Simulation summary

Crystal, Symmetry, Case, Theory, Result
C20H14O4, "P-1, No. 2", -, r2SCAN+rVV10 shifted to the HSE06 gap, refractive index for 589 nm light polarised at an angle of 44° to the a-axis 1.63; index of refraction at 53° to the b-axis for a wavelength of 589 nm 2.11; n at 589 nm along the indicatrix axis 32° from the crystallographic c axis 2.27
LaNi5In, "P63/mmc, No. 194", (10-11) surface, r²SCAN, surface energy γ 1.56 J m⁻²
Zr4RhPd3, Pm, -, r²SCAN, average atomic basin volume of zirconium from Bader analysis 14.6 Å³; average atomic basin volume of rhodium from Bader analysis 23.5 Å³; average atomic basin volume of palladium from Bader analysis 22.8 Å³
Ca4Ga2Si5, "P2/m, No. 10", -, r²SCAN, absorptive part of the interband relative permittivity at 0.5 eV 40; absorptive part of the interband relative permittivity at 0.75 eV 32; absorptive part of the interband relative permittivity at 1 eV 28; absorptive part of the interband relative permittivity at 1.25 eV 21; absorptive part of the interband relative permittivity at 1.5 eV 15; absorptive part of the interband relative permittivity at 2 eV 15